ilmenite-type nickel(II) titanate / MACE-MPA-0 (machine-learned potential) (remark: not the ground state) / cell volume V (hexagonal axes): 313.3 Å³ / number of formula units Z: 6 / volume per atom: 10.44 Å³
CoPd₂Fe (P2/m, No. 10) / PBEsol / cell volume V: 51.98 Å³ / number of formula units Z: 1
Hf₂NbGe (P4/mmm, No. 123) / PBEsol / cell volume V (Z = 1): 73.57 Å³
ordered In₀.₂Ga₀.₂Al₀.₆As (Imm2, No. 44) / PBEsol / cell volume V (20 atoms): 477.4 Å³
scheelite-type lead molybdate / BEEF-vdW / cell volume V: 382.1 Å³ / number of formula units Z: 4
PbCd₃S₄ (Cm, No. 8) / r2SCAN / cell volume V (Z = 4): 865.1 Å³
BaSrMo₂O₆ (P4/mmm, No. 123) / PET-OMat-S (machine-learned potential) / cell volume V: 137.9 Å³ / number of formula units Z: 1
FePd₈ (I4/mmm, No. 139) / r2SCAN / cell volume V: 265.1 Å³ / number of atoms in the cell: 18 / volume per atom: 14.73 Å³
AlB2-type TiB2 (P6/mmm) / PBE / cell volume V: 25.65 Å³ / number of formula units Z: 1
Ba₃NpZr₂O₉ (P3̄m1, No. 164) / r²SCAN+U / cell volume V (Z = 1): 235.7 Å³
Ti₂VSe₆ (C2/m, No. 12) / rVV10 / cell volume V: 405.8 Å³ / number of atoms in the cell: 18 / volume per atom: 22.55 Å³
ZrHfO4 (R-3m) / LAK / cell volume V (hexagonal axes): 199.5 Å³ / number of atoms in the cell: 18 / volume per atom: 11.08 Å³
calcium hydride (Fm3̄m, No. 225) / OFR2 / cell volume V: 154.2 Å³ / number of formula units Z: 4
LiHTe (Pmc2₁, No. 26) / r2SCAN / cell volume V: 282.3 Å³ / number of formula units Z: 4
BeSiTe₃ (Pcca, No. 54) / r²SCAN+rVV10 / cell volume V: 600.8 Å³ / number of formula units Z: 4
ZrNb₅N₆ (P6̄m2, No. 187) / PBEsol / cell volume V (12 atoms): 126.8 Å³
ordered InP₀.₅As₀.₂₅Sb₀.₂₅ (Cm, No. 8) / LDA / cell volume V (16 atoms): 445.2 Å³
TiNb₂AlC₂ (P6₃/mmc, No. 194) / r2SCAN / cell volume V: 156.8 Å³ / number of formula units Z: 2
ordered MgS₀.₂₅Se₀.₅Te₀.₂₅ (Aem2, No. 39) / PBEsol / cell volume V (32 atoms): 856.5 Å³
Ho₂BeAl₂B₇ (Amm2, No. 38) / r2SCAN / cell volume V (Z = 2): 249.6 Å³
NaBaP (P-62m) / MACE-MPA-0+D3(BJ) (machine-learned potential) / cell volume V: 246.4 Å³ / number of atoms in the cell: 9
SbSF (Pnma) / rVV10 / cell volume V: 231.7 Å³ / number of formula units Z: 4
tungsten monoboride (I4₁/amd, No. 141) / r2SCAN / cell volume V: 233.0 Å³ / number of formula units Z: 8
tetrapalladium sulfide (P4̄2₁c, No. 114) / SevenNet-l3i5 (machine-learned potential) / cell volume V: 153.3 Å³ / number of atoms in the cell: 10